DFT results

At the r2SCAN+rVV10 level, AgAuBr₄ [C2/c] shows an energy of formation of -0.29 eV/atom.

Measurements on PbWO4 (I41/a) find a formation enthalpy of -1122 kJ/mol (298 K). According to PBE+U, scheelite-type lead tungstate [I4₁/a] has an energy of formation of -2.04 eV/atom.

At the DFT-r2SCAN level, Zr₇Ni₆ [R3̄m] shows an energy of formation of -0.31 eV/atom.

At the DFT-r2SCAN level, Pd₄CuAl₃ [P4/mmm] shows an energy of formation of -0.75 eV/atom.

According to r2SCAN+rVV10, CdPt₂Si₂ [C2/m] has an energy of formation of -0.52 eV/atom.

According to DFT-r2SCAN, Cu₂Zn₃O₄ [Cc] has an energy of formation of -1.21 eV/atom.

At the DFT-r2SCAN level, Ti2NiGa2 [P4/mbm] shows an energy of formation of -0.47 eV/atom.

According to DFT-r2SCAN, a statistically disordered mixed crystal of Y₃Ru₀.₂₅Rh₀.₇₅ [Pnma] has an energy of formation of -0.46 eV/atom.